- α-magnesium sulfate, electron trapped by its own lattice distortion: r²SCAN hopping barrier 1.33 eV
- Ru2Nb2V3Ta [#69]: PET-OMAD-S (machine-learned potential) average volume per atom 14.7 Å^3/atom
- ZnNi3Sc4(100) surface [#123], terminated by Sc2Ni2 over Sc2NiZn and, on the other side, terminated by Sc2NiZn over Sc2Ni2: r²SCAN mean surface energy γ 1.39 J m-2, average of the principal surface stresses (mean of both faces, tension positive) 1.5 N/m
- (C4H6O6)(C4H4N2) [#1]: r²SCAN+rVV10 CBM effective mass 6.40 mₑ
- Zr2ScSb2 [#127]: r²SCAN electric field gradient Vzz at Sc -1.98 ×10²¹ V/m², electric field gradient asymmetry η at the scandium nucleus 0.00, unsigned quadrupole coupling constant (QCC) of Sc 10.5 MHz, highest-frequency Sc NQR line 2.26 MHz, electric field gradient Vzz at Zr -5.86 ×10²¹ V/m², electric field gradient asymmetry η at the zirconium nucleus 0.10
- PuMg2Ba3O9 [#164]: r²SCAN average volume per atom 14.2 Å^3/atom
- AlGa3As3Sb [#160], neutral Sb-on-As antisite (Sb_{As}) (site 2 of 6), 48-atom host supercell: HSE theoretical largest energy gap near the Fermi level 0.478 eV, theoretical energy separation between the highest filled and lowest empty states 0.478 eV
- VP (vanadium phosphide) [#62]: r²SCAN average V Bader charge 1.14 e, average P Bader charge -1.14 e
- Co4IrTa [#216], (001) biaxial strain, ε = -1.5%: PBEsol+DMFT maximum long-time d-shell magnetic moment in the paramagnetic phase 0.510 Bohr magnetons, largest instantaneous d-electron local moment 1.510 Bohr magnetons, quasiparticle mass renormalisation 1.681
- ZrNiO3 [#148]: PBEsol0 net magnetic moment μ 0.40 μ_B/atom
- ZnMg4Se5 [#160]: Boltzmann equation in r²SCAN+rVV10 relative coherence contribution to the lattice thermal conductivity at 300 K (BTE, r2SCAN) 0.98 %, lattice thermal conductivity anisotropy ratio κ_max/κ_min at 300 K (BTE, r2SCAN) 1.39, lowest directional κL at 300 K (r2SCAN, phonon BTE) 10.80 W/m·K, mean fractional phonon linewidth at T = 300 K from r²SCAN Boltzmann transport calculations 0.75 %, lattice thermal conductivity (κxx + κyy + κzz)/3 at 300 K (r2SCAN, BTE) 13.62 W/m·K
- cotunnite HfO2 [Pnma], Hf vacancy: r²SCAN with HSE06 band edges number of unpaired electrons (q = -2) 0.00, number of unpaired electrons (q = -3) 1, number of unpaired electrons (q = -4) 0.00
- Cu2K2Br7 [#12]: r²SCAN+rVV10 formation energy from the elements -0.89 eV per atom
- Zr8Co2NiPt [P422]: PET-OMat-S (machine-learned potential) elastic tensor component C44 28.33 GPa, ν_VRH 0.413, longitudinal sound speed in the polycrystalline material 4.247 km s⁻¹, shear sound speed (polycrystalline) 1.637 km s⁻¹, elastic-constant Debye temperature TD 207.2 K
- RhAs3 (rhodium triarsenide) [#204], (100) facet, terminated by a half layer of As over As and Rh: r²SCAN specific surface energy 1.25 J m-2
- IrSr2N2 [#139]: r²SCAN unsigned quadrupole coupling constant (QCC) of N 2.98 MHz, highest-frequency N NQR line 2.23 MHz